DFT results

BaLa4Si3O13 [P2_1/m]; Boltzmann equation in the hybrid HSE06; share of the lattice thermal conductivity that is tunnelling between modes at 300 K by the Boltzmann equation in HSE06: 32.83 %; ratio of the best direction's lattice thermal conductivity to the worst's at 300 K by the Boltzmann equation in HSE06: 1.17; lattice thermal conductivity in its worst direction at 300 K by the Boltzmann equation in HSE06: 1.37 W/(m K); mean width of the phonons, as a share of their frequency, in HSE06 at 300 K: 4.6 %; mean lattice thermal conductivity at 300 K by the Boltzmann equation in HSE06: 1.51 W/(m K)
Cd4ZnS5 [R3m]; Boltzmann equation in the hybrid HSE06; share of the lattice thermal conductivity that is tunnelling between modes at 300 K by the Boltzmann equation in HSE06: 1.32 %; ratio of the best direction's lattice thermal conductivity to the worst's at 300 K by the Boltzmann equation in HSE06: 1.07; lattice thermal conductivity in its worst direction at 300 K by the Boltzmann equation in HSE06: 9.32 W/(m K); mean width of the phonons, as a share of their frequency, in HSE06 at 300 K: 1.4 %; mean lattice thermal conductivity at 300 K by the Boltzmann equation in HSE06: 9.74 W/(m K)
Ga4GeSb2Te [I-42m]; Boltzmann equation in the hybrid HSE06; share of the lattice thermal conductivity that is tunnelling between modes at 300 K by the Boltzmann equation in HSE06: 0.70 %; ratio of the best direction's lattice thermal conductivity to the worst's at 300 K by the Boltzmann equation in HSE06: 1.12; lattice thermal conductivity in HSE06 at 300 K in the worst direction: 12.01 W/(m K); mean width of the phonons, as a share of their frequency, at 300 K by the Boltzmann equation in HSE06: 0.73 %; mean lattice thermal conductivity at 300 K by the Boltzmann equation in HSE06: 12.99 W/(m K)
In2SnSe [I-42d]; Boltzmann equation in the hybrid HSE06; share of the lattice thermal conductivity that is tunnelling between modes at 300 K by the Boltzmann equation in HSE06: 2.78 %; mean width of the phonons, as a share of their frequency, at 300 K by the Boltzmann equation in HSE06: 2.07 %